Computed values

According to r2SCAN, a rhombohedral Ga3Si2As3(01-12) slab (R3m, #160) (remark: may be polar) has a surface energy of 0.90 J/m2.

According to r2SCAN, an orthorhombic Mg2OS(0 1 0) slab (Pmmn, #59) (terminated by Mg2OS over Mg2OS) has a surface energy of 1.05 J/m2.

According to r²SCAN+rVV10, an orthorhombic TlNaS3(1 1 1) slab (Cmc2_1, #36) has a surface energy of 0.28 J/m2.

At the r²SCAN+rVV10 level, an orthorhombic Zn2HgTe3(1 3 2) slab (Imm2, #44) shows a surface energy of 0.37 J/m2.

At the r2SCAN level, a hexagonal InZr4C2S(11-20) slab (P-6m2, #187) (6.7 Å slab) shows a surface energy of 2.17 J/m2.

According to r²SCAN+U+rVV10, the (01-13) surface plane of theophrastite (NiO2H2) (terminated by H (out of NiH2) over O, NiH (out of NiH2) and O) has a surface energy of 0.61 J/m2.

At the PBEsol level, an orthorhombic perovskite TiCaO3(0 0 1) slab (8.0 Å slab) shows a surface energy of 1.11 J/m2.

At the r2SCAN level, the (011) surface of Y2Mo4O15 (P21/c) shows a surface energy of 0.53 J/m2.

At the PBEsol level, a monoclinic P3N5(1 0 -1) slab (P2_1/c, #14) shows a surface energy of 0.77 J/m2.

According to r²SCAN+rVV10, a monoclinic PdBa2P3(0 0 1) slab (P2_1/c, #14) (terminated by Ba over 2 P) has a surface energy of 0.64 J/m2.

According to r2SCAN, a tetragonal SnIn2ZnSr(1 1 2) slab (I4mm, #107) has a surface energy of 0.48 J/m2.

At the r2SCAN level, a cubic MnHfLiH6(1 1 0) slab (F-43m, #216) (non-spin-polarized) shows a surface energy of 1.45 J/m2.

According to r2SCAN, a monoclinic Ca5SrO6(1 1 1) slab (C2/m, #12) (terminated by Ca2O2 over SrCaO2) has a surface energy of 1.21 J/m2.

At the r2SCAN level, the (01-2) surface of MnFe4Ga (P-1) shows a surface energy of 2.15 J/m2.

At the r2SCAN level, a triclinic Nb4In3NiBi8O28(1 0 1) slab (P1, #1) shows a surface energy of 0.88 J/m2.

According to PET-OMAD-S (machine-learned potential), the (100) surface of LaAu2Ag2 (I4/mmm) (4.0 Å film) has a surface energy of 1.08 J/m2.

At the r²SCAN+U level, a monoclinic FeCu2Na3O6(1 1 1) slab (C2/m, #12) shows a surface energy of 1.03 J/m2.

According to r2SCAN, a tetragonal Co2GdSi2(0 0 1) slab (I4/mmm, #139) (terminated by a half-occupied layer of Gd over Si) has a surface energy of 1.91 J/m2.

According to r2SCAN, a tetragonal Ag2BaGeS4(0 0 1) slab (I-42m, #121) has a surface energy of 0.35 J/m2.

According to r2SCAN, a triclinic Ti3Lu4O12(1 1 1) slab (P-1, #2) has a surface energy of 0.90 J/m2.

At the r2SCAN level, a hexagonal Co3GdB2(10-10) slab (P6/mmm, #191) shows a surface energy of 2.57 J/m2.

At the PBEsol level, a wolframite-type VInO4(0 0 1) slab (4.9 Å slab) shows a surface energy of 0.71 J/m2.

According to r²SCAN+rVV10, a tetragonal SnHg2SiAs4(1 2 1) slab (I-4, #82) has a surface energy of 0.66 J/m2.

At the r²SCAN+D4 level, the (0001) surface of MoTe2 (R32) (another cut) shows a surface energy of 0.13 J/m2.

According to r2SCAN, the (10-10) surface of PtCu6 (R-3m) has a surface energy of 1.71 J/m2.

At the r2SCAN level, the (110) surface of antiperovskite Mn3IrN (Pm-3m) (ending in half a plane of Mn over MnIrN) shows a surface energy of 1.87 J/m2.

According to r2SCAN, the (11-20) surface of Nb3WCN3 (P3m1) (7.3 Å film) has a surface energy of 3.29 J/m2.

At the r2SCAN level, a tetragonal Mn2NiCuS4(0 0 1) slab (I-42m, #121) shows a surface energy of 0.66 J/m2.

At the r2SCAN level, a hexagonal TaSnS2(10-10) slab (P6_3/mmc, #194) (terminated by Ta over Sn2S4) shows a surface energy of 0.98 J/m2.

At the r²SCAN+D4 level, a triclinic C2H6B2F2(1 1 1) slab (P-1, #2) shows a surface energy of 0.09 J/m2.

According to r2SCAN, a trigonal Al2Fe3V(0001) slab (P-3m1, #164) (differently terminated) has a surface energy of 2.33 J/m2.

According to r2SCAN, the (111) surface of Ba2ZnWO6 (Fm-3m) (ending in half a plane of Zn over BaO3) has a surface energy of 0.96 J/m2.